Pnma Ir2Si(010) on P-4m2 InGaSb2(100) [zincblende (110)]
functional: r2SCAN+rVV10 with HSE06 band edges
remark: this method failed a lab check: a barrier's change between two metals on one substrate
electron barrier height: -0.336 eV
hole barrier height: 0.449 eV

MgIr5Al4 (space group P4/mmm, No. 123)
functional: r2SCAN
modulus of elasticity in shear: 135 GPa
Young's modulus: 337 GPa
Poisson ratio (ν): 0.25
ρ_calc: 13.3 g cm⁻³
inverse volume compressibility: 225 GPa
Ranganathan–Ostoja-Starzewski anisotropy index: 0.01

HBO2 (space group P212121, No. 19)
functional: HSE06
calculated E_gap: 9.19 eV

Zr2ZnIn5 (space group Pbam, No. 55)
functional: r2SCAN
4d-projected local density of states at the Fermi level per eV per zirconium atom: 0.53
3d-projected local density of states at the Fermi level per eV per zinc atom: 0.007
5s-projected local density of states at the Fermi level per eV per indium atom: 0.096
5p-projected local density of states at the Fermi level per eV per indium atom: 0.17

La4Co3Ga16 (space group P4/mmm, No. 123)
functional: r2SCAN
formation energy: -0.47 eV/atom

InGa3P3Sb (space group Pm, No. 6)
functional: PBEsol
mean atomic volume: 23.4 A^3/atom

tetragonal YOF, holes
functional: r2SCAN + spin-orbit coupling
S at carrier concentration 1e+18 cm⁻³ and T = 300 K: 773 μV K⁻¹
S at carrier concentration 1e+19 cm⁻³ and T = 300 K: 575 μV K⁻¹
S at carrier concentration 1e+20 cm⁻³ and T = 300 K: 377 μV K⁻¹
S at carrier concentration 1e+21 cm⁻³ and T = 300 K: 185 μV K⁻¹

Ca2AuZnSn2 (space group P-6m2)
functional: r2SCAN
calculated SOC-corrected band gap: 0.00 eV

NiSiAsO (space group P4/nmm)
functional: r2SCAN
R(450 nm): 45 %
R(550 nm): 48 %
R(633 nm): 48 %
R(650 nm): 48 %

SrGa2O4 (space group P21/c, No. 14), N incorporated on the O sublattice, atomic position 4e: 0.45, 0.14, 0.47
functional: r2SCAN with HSE06 band edges
trap level E_t − E_v (+3/+2): 0.44 eV
trap depth E_c − E_t (+3/+2): 4.09 eV
trap level E_t − E_v (+2/+1): 1.34 eV
trap depth E_c − E_t (+2/+1): 3.19 eV
trap level E_t − E_v (+1/0): 1.96 eV
trap depth E_c − E_t (+1/0): 2.57 eV

Cu2MgSiSeS3 (space group Cm, No. 8), Se vacancy
functional: r2SCAN with HSE06 band edges
no-phonon line energy for electron trapping by the defect in charge state +2: 1.77 eV
reorganization energy for electron capture by the q = +2 defect: 0.44 eV
⟨ħω⟩ (e⁻ capture, initial q = +2): 34 meV
lower limit of the Huang-Rhys parameter for electron capture at q = +2: 13.2
classical nonradiative multiphonon (NMP) barrier for electron capture in charge state +2: 0.99 eV
PL peak position for radiative electron capture by the +2 charge state: 1.33 eV

LiCu2Se2 (space group P-3m1, No. 164)
functional: r2SCAN
resistivity–mean free path product along the worst axis: 25.2 ×10⁻¹⁶ Ω m²

Y4S2TeSeH4 (space group C2/m, No. 12)
functional: DD-r2SCANH
calculated E_g^dir: 2.991 eV

double perovskite Y2NiMnO6 (111) surface, terminated by 3 O over O, from the bulk band edges
functional: r2SCAN+U
surface ionization potential (IP): 6.55 eV

In2Te2Se (space group Cc, No. 9), electrons as charge carriers
functional: HSE06 + spin-orbit coupling
S at carrier concentration 1e+18 cm⁻³ and T = 600 K: -362 μV K⁻¹
S at carrier concentration 1e+19 cm⁻³ and T = 600 K: -186 μV K⁻¹
S at carrier concentration 1e+20 cm⁻³ and T = 600 K: -122 μV K⁻¹

BaAg2SiTe2Se2 (space group C2, No. 5)
functional: r2SCAN+rVV10
electric field gradient (EFG) V_zz at silicon nuclei: 0.87 ×10²¹ V/m²
EFG asymmetry parameter η at the Si site: 0.20
electric field gradient (EFG) V_zz at tellurium nuclei: 38.5 ×10²¹ V/m²
EFG asymmetry parameter η at the Te site: 0.75
electric field gradient (EFG) V_zz at selenium nuclei: 23.9 ×10²¹ V/m²
EFG asymmetry parameter η at the Se site: 0.75

eta-carbide Mo4Ni2C
functional: r2SCAN
unscreened free-carrier plasma energy ħω_p: 3.67 eV
localised surface plasmon Q factor (−ε_1/ε_2) for 633 nm light: 0.04
solar absorptance at zero transmittance: 37 %
luminous transmittance T_lum for a 10 nm thin film: 14 %
average interband ε₂ between 800 and 2500 nm: 51

Zn2SiTe4 (space group P-42m, No. 111)
functional: r2SCAN+rVV10
average net Bader charge per Zn atom: 0.60 e
average net Bader charge per Si atom: 0.89 e
average net Bader charge per Te atom: -0.52 e

kesterite Ag2ZnSiSe4
functional: r2SCAN
remark: signs depend on the cell's orientation
SHG coefficient d14: 27.2 pm/V
SHG coefficient d31: -6.12 pm/V

cubic Y2O3 (space group Ia-3, No. 206), complex of F incorporated on the O sublattice and an Y vacancy
functional: PBE0
remark: the host may rearrange around F_O–v_Y(+1)
pair binding energy for F_O^{+1} + V_Y^{0} → (F_O-V_Y)^{+1} (energy cost of separating the pair): 0.90 eV

ScAuGa (space group Pnma, No. 62)
functional: r2SCAN
3d-projected local density of states at the Fermi level per eV per scandium atom: 0.65
5d-projected local density of states at the Fermi level per eV per gold atom: 0.074
4s-projected local density of states at the Fermi level per eV per gallium atom: 0.013
4p-projected local density of states at the Fermi level per eV per gallium atom: 0.30

PuH2Cl6 (space group C2/c, No. 15)
functional: HSE06
calculated E_gap: 2.35 eV

Sn(100) contact to single-layer PbI2
functional: r2SCAN+rVV10
unrelaxed interfacial cleavage energy: 0.247 J m⁻²
height of the monolayer above the substrate surface: 3.66 Å
WF of the contact: 4.17 eV
vacuum level with the sheet relative to that without it: -0.0928 eV

NbPd5Cu2 (space group I4/mmm)
functional: r2SCAN
ratio of absorption cross-section to particle volume for a small sphere suspended in water at wavelengths of 400 to 700 nm: 10 μm²/μm³
ratio of absorption cross-section to particle volume for a small sphere suspended in water at wavelengths of 700 to 1350 nm: 2.6 μm²/μm³